First-principles data

PBEsol run on U4Sb4Bi3As [I-42m] finished: cell volume = 626.3 Å³, number of formula units Z = 2
r2SCAN run on HfPS [No. 129] finished: conventional cell volume = 99.78 Å³, number of formula units Z = 2
PET-OMAD-S (machine-learned potential) run on NaAuC2 [No. 187] finished: unit-cell volume (Z = 1) = 86.64 Å³, volume per atom = 21.66 Å³
LDA run on RhSBr [No. 156] finished: unit-cell volume = 58.18 Å³, number of atoms in the cell = 3
EAM (force field) run on Ag4Al3 [No. 71] (remark: doubtful: it relaxed to a cell whose proportions differ from the given one's by over 8%) finished: unit cell volume (Z = 2) = 234.2 Å³
r2SCAN run on TiNb4Mo3 [P4mm] finished: unit cell volume (8 atoms) = 134.4 Å³
PBE run on TmFe6Sb6 [No. 63] finished: conventional cell volume (Z = 4) = 926.6 Å³
GFN1-xTB (tight binding) run on Ge11Si3 [No. 8] finished: cell volume (28 atoms) = 667.3 Å³, volume per atom = 23.83 Å³
PET-MAD-S 1.6+D3(BJ) (machine-learned potential) run on InAl2P2As [P3m1] finished: unit cell volume (6 atoms) = 136.0 Å³
r2SCAN+U run on KAgMnCl6 [No. 82] finished: volume of the unit cell = 473.6 Å³, number of formula units Z = 2, volume per atom = 26.31 Å³
MACE-MPA-0 (machine-learned potential) run on Ba2CaAl [P4/mmm] finished: unit cell volume (Z = 1) = 174.0 Å³, volume per atom = 43.50 Å³
r2SCAN+SOC run on AgCuIn2Bi2 [No. 22] finished: cell volume V (Z = 4) = 573.7 Å³, volume per atom = 23.91 Å³